Computed values

[DFT (r2SCAN)] AgCuO2 (space group R-3m): net magnetic moment = 0.00 μB per formula unit
[DFT (r2SCAN)] BaFe2HfO6 (space group R3, no. 146): total magnetic moment per formula unit = 0.00 μB
[r²SCAN+rVV10] LiInPo2 (space group I-42d, no. 122): total magnetic moment = 0.00 μB/formula unit
[r²SCAN+rVV10] MgInAsTe (space group R3m, no. 160): net magnetic moment = 0.00 μB/formula unit
[r²SCAN+rVV10] Na2Li2Cu4S5 (space group I-4m2, no. 119): net moment per formula unit = 0.00 μB
[DFT (r2SCAN)] TaCoRuSn (space group F-43m, no. 216): magnetic moment = 2.0 μB/formula unit
[DFT (LDA)] Mn2NAs (space group P-6m2, no. 187) (remark: another spin order may be lower): magnetic moment = 2.27 μB per formula unit
[DFT (r2SCAN)] K2Zn(N3)4 (space group P-4, no. 81): net magnetic moment = 0.00 μB per formula unit
[r²SCAN+rVV10] Zn2SnSeSCl4 (space group Pcca, no. 54): magnetic moment = 0.00 μB/formula unit
[DFT-PBE] CeTi3N5 (space group Cmcm, no. 63): net moment = 0.00 μB/formula unit
[DFT (r2SCAN)] Zr3TiPb2N2 (space group P3m1, no. 156): net magnetic moment = 0.00 μB per formula unit
[DFT (r2SCAN)] Sr2CuAtO6 (space group C2/m, no. 12): magnetic moment per formula unit = 0.00 μB
[r²SCAN+U] Li3Co4O7 (space group Cm, no. 8): magnetic moment = 0.00 μB/formula unit
[PBEsol+SOC] Mg3NiO4 (space group Pm-3m): total spin moment = 0.00 μB/formula unit
[PBEsol+D3(BJ)] LiCu2F6 (space group P321): magnetic moment per formula unit = 0.00 μB
[DFT-PBEsol] NaPd4InSi (space group P4/mmm, no. 123): net magnetic moment = 0.00 μB per formula unit